Simulation summary

compound & symmetry & system & method & result \\
\hline
orthorhombic intermetallic Ti3Pd2Pt3 & #71 & - & r²SCAN & energy above hull (E_hull) 30 meV atom⁻¹; cohesive energy (E_coh) 5.78 eV atom⁻¹; D(E_F) 0.73 per eV per atom; bare electronic specific heat coefficient γ 13.84 mJ/(mol K²); crystallographic density D_x 12.73 g/cm^3; formation enthalpy with spin-orbit coupling -0.857 eV atom⁻¹ \\
tetragonal Tl2CdGeTe4 & #121 & - & r2SCAN+rVV10 & heat capacity at 50 K and constant volume 126.4 J/(mol K); heat capacity at 100 K and constant volume 169.6 J/(mol K); heat capacity at 200 K and constant volume 190.4 J/(mol K); heat capacity at 298 K and constant volume 195.2 J/(mol K); heat capacity at 600 K and constant volume 198.4 J/(mol K); heat capacity at 1000 K and constant volume 199.2 J/(mol K) \\
orthorhombic lanthanum plutonium hydride (LaPu2H8) & #71 & - & r²SCAN & energy above hull (E_hull) 4 meV atom⁻¹; cohesive energy (E_coh) 3.28 eV atom⁻¹; D(E_F) 0.28 per eV per atom; bare electronic specific heat coefficient γ 7.4 mJ/(mol K²); crystallographic density D_x 8.81 g/cm^3; formation enthalpy with spin-orbit coupling -0.617 eV atom⁻¹ \\
double perovskite La2MgPtO6 & - & - & r²SCAN & heat capacity at 50 K and constant volume 34 J/(mol K); heat capacity at 100 K and constant volume 87 J/(mol K); heat capacity at 200 K and constant volume 161 J/(mol K); heat capacity at 298 K and constant volume 198 J/(mol K); heat capacity at 600 K and constant volume 234 J/(mol K); heat capacity at 1000 K and constant volume 244 J/(mol K) \\
tetragonal Y5SbTe4 & #87 & element: Te & r2SCAN+rVV10, harmonic, at constant volume & C_v (r2SCAN, harmonic, T = 298 K) 242 J/(mol K) \\
Co3Ni3Al5Ge & Cmm2 & - & PBEsol+DMFT & coefficient of the T-linear term in the electronic heat capacity 31.13 mJ/(mol K²) \\
V2B & I4/mcm & - & PBEsol+DMFT & coefficient of the T-linear term in the electronic heat capacity 5.367 mJ/(mol K²) \\
orthorhombic In3P2As & #44 & - & r²SCAN & lowest zone-center optical phonon frequency (negative if imaginary) 60.23 cm^-1; mean coefficient of linear thermal expansion at T = 300 K 4.952 ppm/K; Grüneisen constant γ at 300 K 0.671; isobaric heat capacity at 300 K 138.24 J/(mol K); S(298.15 K) 203.34 J/(mol K) \\